DFT results

1. trigonal Ce$_2$(CN$_2$)N$_2$ (space group P-3m1, no. 164): r2SCAN shifted to the HSE06 gap long-wavelength refractive index 2.72, optical dielectric constant 7.39, RI at 589 nm 3.27, birefringence in the long-wavelength limit 0.256, refractive-index anisotropy at 589 nm 0.283, energy at which direct absorption first reaches 1 per micrometre 2.28 eV
2. monoclinic Li$_3$FeIn$_2$O$_6$ (space group C2/m, no. 12): DFT-HSE06 theoretical lowest direct bandgap 3.70 eV
3. tetragonal tungsten(VI) oxide (space group P4/nmm, no. 129): DFT-r2SCAN electron effective mass in the ab plane 0.19 mₑ; vs expt.: WO3 (P21/c): electron mass = 0.9 m_e (298 K, approximate value)
4. Pd7Cu2Ag3 (space group Fmmm): DFT-r2SCAN volume-normalized absorption cross section of a small nanosphere in water (400–700 nm) 21 μm²/μm³, volume-normalized absorption cross section of a small nanosphere in water (700–1350 nm) 4.6 μm²/μm³
5. tetragonal V$_8$Pt (space group I4/mmm, no. 139): DFT-PBEsol minimum optical phonon frequency ω$_{min}$ at the Γ point (imaginary modes negative) 129.7 1/cm
6. tetragonal SrPdZnGe$_2$ (space group I-4m2, no. 119): DFT-r2SCAN volume-normalized absorption cross section of a small nanosphere in water (400–700 nm) 14 μm²/μm³, volume-normalized absorption cross section of a small nanosphere in water (700–1350 nm) 11 μm²/μm³
7. orthorhombic Al$_3$NPAs (space group Imm2, no. 44): WC (remark: doubtful) direction-averaged hole mass m$_h$ (harmonic mean) 0.317 mₑ
8. orthorhombic La$_3$NiRh$_2$In$_2$Sn (space group Amm2, no. 38): DFT-r2SCAN electric field gradient V$_{zz}$ at Ni -0.91 ×10²¹ V/m², EFG asymmetry (Ni) 0.83, abs(C$_Q$) for Ni 3.56 MHz, highest NQR transition frequency for Ni 1.97 MHz, electric field gradient V$_{zz}$ at Rh 13.0 ×10²¹ V/m², EFG asymmetry (Rh) 0.34